At the GGA-PBEsol level, tetragonal Pb3V2O7 (space group #139) (remark: doubtful) shows a cell volume V of 300.2 Å³ and a number of atoms in the cell of 24. At the DFT-LDA level, fluorite-type cobalt disilicide (space group #225) shows a volume of the conventional unit cell of 147.7 Å³ and a number of atoms in the cell of 12. According to HSEsol, cubic Cs3RbBr4 (space group #229) has a unit cell volume of 598.6 Å³ and a number of formula units Z of 2. At the r²SCAN level, cubic MgAg2In (space group #225) shows a unit cell volume of 299.2 Å³, a number of formula units Z of 4 and a volume per atom of 18.70 Å³. At the r²SCAN level, monoclinic MgPbSSe (space group #12) shows a unit-cell volume of 375.1 Å³ and a number of atoms in the cell of 16. According to r²SCAN, triclinic Cs2Li2GeO4 (space group #2) has a cell volume (Z = 2) of 301.3 Å³. According to GGA-PBEsol, monoclinic Ta4Ti2NbVB8 (space group #12) has a unit-cell volume (Z = 2) of 365.9 Å³. According to HSE06+D3, γ-gallium(II) selenide has a conventional cell volume (hexagonal axes) of 300.4 Å³, a number of atoms in the cell of 12 and a volume per atom of 25.03 Å³. At the GGA-PBEsol level, rhombohedral GaSc3O6 (space group #146) shows a volume of the unit cell (hexagonal axes, 30 atoms) of 333.2 Å³ and a volume per atom of 11.11 Å³. According to r²SCAN, tetragonal SrMg2ZnSn (space group #107) has a cell volume V of 258.4 Å³, a number of atoms in the cell of 10 and a volume per atom of 25.84 Å³. At the r²SCAN level, tetragonal Fe6SnGe (space group #123) shows a unit-cell volume of 104.6 Å³, a number of formula units Z of 1 and a volume per atom of 13.08 Å³. At the GFN1-xTB (tight binding) level, luzonite-type InGa3P4 (space group #215) shows a volume of the conventional unit cell of 185.0 Å³, a number of formula units Z of 1 and a volume per atom of 23.12 Å³. At the r²SCAN level, MgSbAsO6 (space group P-31c) shows a cell volume V (18 atoms) of 194.2 Å³. According to TM, rhombohedral Cu3TaSe3Te (space group #160) has a volume of the unit cell (hexagonal axes) of 539.5 Å³ and a number of atoms in the cell of 24. At the r²SCAN+D4 level, triclinic pentacene (space group #2) shows a conventional cell volume of 655.0 Å³ and a number of atoms in the cell of 72. According to GGA-PBE, Sn2Si3C2Ge3 (space group Cm) has a cell volume V of 383.4 Å³ and a number of formula units Z of 2. According to PET-MAD-S 1.6 (machine-learned potential), CuPt-ordered In2SbAs has a unit-cell volume (hexagonal axes) of 379.0 Å³, a number of formula units Z of 3 and a volume per atom of 31.58 Å³. According to r²SCAN, Y4Ag4Se3STe4 (space group Pm) has a unit-cell volume of 431.1 Å³ and a number of formula units Z of 1. According to SevenNet-0 (machine-learned potential), orthorhombic Ge2AlTaO6 (space group #25) has a cell volume V (Z = 1) of 122.8 Å³. At the HSE level, WO3 (space group Pnma) shows a volume of the unit cell of 220.0 Å³ and a number of formula units Z of 4. At the HSE level, trigonal dimagnesium carbide (space group #164) shows a unit cell volume (Z = 2) of 89.00 Å³ and a volume per atom of 14.83 Å³. According to GGA-PBEsol, triclinic MgGa2S3Se (space group #1) has a cell volume of 158.0 Å³ and a number of atoms in the cell of 7. According to r²SCAN-L, tetragonal BaMg2PtSi (space group #107) has a unit cell volume (Z = 2) of 232.4 Å³. According to r²SCAN, trigonal La2LuScO6 (space group #156) has a unit cell volume (Z = 1) of 142.3 Å³.